{"formula": "Ba8 Cr1 Nb7 O28", "sg": "#8", "xc": "r2SCAN meta-GGA", "remark": "the magnetic order is undecided", "net magnetic moment [μB/formula unit]": 1.00}
{"formula": "Fe3Ga2Al", "sg": "P4/mmm", "xc": "PBEsol+SOC", "remark": "another spin order may be lower", "net magnetic moment [μB/formula unit]": 2.03}
{"formula": "Ni1 O4 Rb1 Sn1", "sg": "#62", "xc": "PBE+U", "net magnetic moment [μB/formula unit]": 0.00}
{"formula": "scrutinyite (lead(IV) oxide)", "xc": "r2SCAN+rVV10", "net magnetic moment [μB/formula unit]": 0.00}
{"formula": "Co4 Mn2 Zn3", "sg": "#164", "xc": "r2SCAN meta-GGA", "net magnetic moment [μB/formula unit]": 11.96}
{"formula": "paramelaconite (Cu4O3)", "xc": "r2SCAN+U+rVV10", "net magnetic moment [μB/formula unit]": 0.00}
{"formula": "As1 Cu1 Sc2 Se2", "sg": "#160", "xc": "HSE06 hybrid DFT", "net magnetic moment [μB/formula unit]": 0.00}
{"formula": "Ge19 Sr4 Zn4", "sg": "#217", "xc": "r2SCAN meta-GGA", "net magnetic moment [μB/formula unit]": 0.00}
{"formula": "Fe2P-type dinickel phosphide", "xc": "HSE06 hybrid DFT", "net magnetic moment [μB/formula unit]": 0.00}
{"formula": "C2 Li1 N4 Y1", "sg": "#60", "xc": "r2SCAN+rVV10", "net magnetic moment [μB/formula unit]": 0.00}
{"formula": "Ag1 Cu1 Li2 Te2", "sg": "#26", "xc": "r2SCAN+rVV10", "net magnetic moment [μB/formula unit]": 0.00}
{"formula": "Cr3 La2 Mo1 O12 Sr2", "sg": "#12", "xc": "r2SCAN meta-GGA", "remark": "the magnetic order is undecided", "net magnetic moment [μB/formula unit]": 2.0}